Crystal; Symmetry; Method; Unit cell volume (40 atoms) [Å³]
K2NaRhF6; Fm-3m; PBEsol; 583.9